Computed values

VCrP8 [C2] | DFT-PBEsol | conventional cell volume 299.3 Å³ | number of atoms in the cell 20
Sr₄Hf₃TiO₁₁ [Pm] | SevenNet-0 (machine-learned potential) | unit cell volume (19 atoms) 272.8 Å³ | volume per atom 14.36 Å³
MnCu₄Zn₁₅ [P4/mmm] | DFT-r2SCAN | cell volume 265.2 Å³ | number of formula units Z 1
HfFe₆Ga₆ [Immm] | DFT (LDA) | cell volume V 329.9 Å³ | number of formula units Z 2
Y₃Cu₉Zn₂ [Immm] | DFT-r2SCAN | conventional cell volume (Z = 2) 441.8 Å³
LaRhCu [Imma] | DFT-r2SCAN | unit cell volume 219.7 Å³ | number of formula units Z 4
CuInF₄ [C2/m] | rev-vdW-DF2 | unit cell volume (12 atoms) 172.1 Å³ | volume per atom 14.35 Å³
Cs₃Br₂Cl [Cmcm] | DFT-r2SCAN | unit cell volume 1122 Å³ | number of formula units Z 4
CrBS3 [R-3c] | r2SCAN+rVV10 | cell volume V (hexagonal axes, Z = 6) 480.3 Å³
Bi₂O(SO₂)S [Cmme] | r2SCAN+rVV10 | cell volume V 481.9 Å³ | number of atoms in the cell 28
Ba₂ZrSnO₆ [Fm3̄m] | CHGNet 0.3.0 (machine-learned potential) | unit cell volume 601.3 Å³ | number of atoms in the cell 40 | volume per atom 15.03 Å³
Sn₂SiGeO₈ [C2] | DFT-PBEsol | cell volume V (24 atoms) 379.3 Å³ | volume per atom 15.81 Å³
Sr₂NCl [R3̄m] | r2SCAN+rVV10 | unit-cell volume (hexagonal axes, 12 atoms) 272.0 Å³
Au₃AgSb [P2/m] | DFT (LDA) | unit cell volume 199.0 Å³ | number of formula units Z 2
KPdO6Br [P312] | DFT-PBEsol | conventional cell volume (Z = 1) 130.1 Å³
CoSnPb [Ima2] | DFT-HSE06 | unit-cell volume 227.8 Å³ | number of atoms in the cell 12 | volume per atom 18.98 Å³